compound; space group; system; method; phonon thermal conductivity [W/(m K)]; isotopically pure κph [W/(m K)]; lattice thermal conductivity at a grain size of 100 nm [W/(m K)]; phonon thermal diffusivity Dph [mm²/s]; constant-volume heat capacity [MJ/(m³ K)]; anharmonic phonon line width in % of frequency (heat-capacity-weighted average)
Tl2Ni(H2P2O7)2·2H2O; P-1; at 300 K; r2SCAN+U+rVV10; 0.92; 0.92; 0.89; 0.45; 2.03; 7.7
AcPaS4; P4/mmm; at 300 K; r2SCAN+rVV10; 4.8; 4.8; 3.3; 3.1; 1.55; 3.3